Calculated properties

We ran r²SCAN on BiErBa2O6 (space group C2/m) and found that its energy of formation is -2.70 eV/atom.

We ran HSE06+D3(BJ) on V2Te (space group P4/nmm) and found that its energy of formation is -0.24 eV/atom.

We ran r²SCAN on ScNdSb (space group I4/mmm) and found that its energy of formation is -1.02 eV/atom.

When MgBa2Se2Cl2 (space group I4/mmm) is calculated with BLYP, the energy of formation is -2.05 eV/atom.

We ran PET-OMAD-S (machine-learned potential) on NbPd6Sb (space group P4/mmm) and found that its energy of formation is -0.40 eV/atom.

We ran PET-MAD-S 1.6+D3(BJ) (machine-learned potential) on MgNa2SiS4 (space group I-42m) and found that its energy of formation is -1.37 eV/atom.

We ran r²SCAN0 on BaBPO5 (space group P3221) and found that its energy of formation is -2.98 eV/atom.

When Sr4NiPd3In4 (space group Pm) is calculated with SevenNet-l3i5 (machine-learned potential), the energy of formation is -0.56 eV/atom.

We ran rev-vdW-DF2 on PtSn2ZrS8 (space group P3m1) and found that its energy of formation is -0.80 eV/atom.

We ran GGA-PBEsol on Gd4BiSbO4 (space group Pmmn) (2 + 2 superlattice) and found that its energy of formation is -2.73 eV/atom.

When Sb2AsSe2 (space group C2/m) is calculated with r²SCAN+rVV10, the energy of formation is -0.20 eV/atom.

When V2LaBaO6 (space group P4/nmm) is calculated with r²SCAN+U, the energy of formation is -3.10 eV/atom.

When Hf2ZrTiO8 (space group I-42m) is calculated with SevenNet-0 (machine-learned potential), the energy of formation is -3.38 eV/atom.

We ran r²SCAN on CaMo4Au2 (space group P4mm) and found that its energy of formation is -0.10 eV/atom.

When 2-MnP4 is calculated with HSE, the energy of formation is -0.15 eV/atom.

We ran GGA-PBEsol on ZnAuAg3 (space group C2/c) and found that its energy of formation is -0.07 eV/atom.

We ran r²SCAN on ZnHgSSe (space group P2221) and found that its energy of formation is -0.56 eV/atom.

We ran r²SCAN+rVV10 on Rb2AuF (space group Pnma) and found that its energy of formation is -1.51 eV/atom.

We ran r²SCAN on Be2OsRe3Zr3 (space group P4322) and found that its energy of formation is -0.36 eV/atom.

We ran SOGGA on TaTiYO6 (space group P42nm) and found that its energy of formation is -3.14 eV/atom.

When IrNi2YB (space group P4/mmm) is calculated with r²SCAN, the energy of formation is -0.52 eV/atom.

When Ga2Sc5Sb (space group Cmcm) is calculated with r²SCAN+rVV10, the energy of formation is -0.77 eV/atom.

When AlSbO4 (space group I-4) is calculated with r²SCAN, the energy of formation is -2.03 eV/atom.

We ran GGA-PBEsol on Ga3AuSc3Si2 (space group P-62m) and found that its energy of formation is -0.67 eV/atom.